Task: estimate the r2SCAN with HSE06 band edges result for uranium on the lead site (U_{Pb}) in PbUO4 (Pbcm) (in the growth that favours it most) (remark: further charges may be stable).
Answer: defect formation energy at the valence band maximum (q = +4) -4.46 eV, defect formation energy at the valence band maximum (q = +3) -3.68 eV, defect formation energy at the valence band maximum (q = +2) -2.13 eV, defect formation energy at the valence band maximum (q = +1) -0.36 eV, defect formation energy at the valence band maximum (q = 0) 1.53 eV and defect formation energy at the valence band maximum (q = -1) 3.31 eV

Q: What does r2SCAN with HSE06 band edges give for interstitial hydrogen (H_{i}) in RbHfF5 (Cmce) (in the growth that favours it most)?
A: The defect formation energy at the valence band maximum (q = +1) is -3.45 eV, the defect formation energy at the valence band maximum (q = 0) is 3.42 eV and the defect formation energy at the valence band maximum (q = -1) is 9.10 eV.